Q: What does DFT-r2SCAN give for TiRhAu in Imm2?
A: The L* (CIELAB colour) is 79, the CIELAB a* is -2, the yellowness (b*) is -3 and the C* (CIELAB color) is 3.

Q: What does DFT-r2SCAN give for Sc2InGe2 in P4/mbm?
A: The scandium 3d density of states at the Fermi energy per eV per scandium atom is 0.71, the indium 5s density of states at the Fermi energy per eV per indium atom is 0.28, the indium 5p density of states at the Fermi energy per eV per indium atom is 0.19, the germanium 4s density of states at the Fermi energy per eV per germanium atom is 0.087 and the germanium 4p density of states at the Fermi energy per eV per germanium atom is 0.23.